Calculated properties

When rubidium hexafluorozirconate [P-3m1] is calculated with DFT (r2SCAN), the E_hull is 0.0 meV atom⁻¹, the cohesive energy (E_coh) is 5.06 eV atom⁻¹ and the density is 4.04 g/cc. When Sr9Ni7O21 [P1] is calculated with r2SCAN+U, the E_hull is 10 meV atom⁻¹ and the density is 5.49 g/cc.